Computed values

Within DFT-r2SCAN, Cs2Pd2PtSe4 (Fmmm) (biaxially strained by -0.75% in the (010) plane) is found to have a lattice constant a of 6.470 Å, a lattice constant b of 11.43 Å, a lattice constant c of 14.30 Å, a density of 6.216 g/cm³, a mean distance to the nearest neighbour of 2.763 Å and a shortest distance from Cs to its first shell of neighbours of 3.783 Å.
beta-cobalt sulphate was studied in r2SCAN+U, where its Neel temperature equals 18 K, its mean field temperature equals 23 K, its Curie Weiss temperature equals -26 K, its magnon bandwidth equals 4.2 meV and its fastest magnon speed equals 2.4 km/s. As measured, it has a Néel temperature of 12 K (β) and a Curie-Weiss temperature of -24 K (β).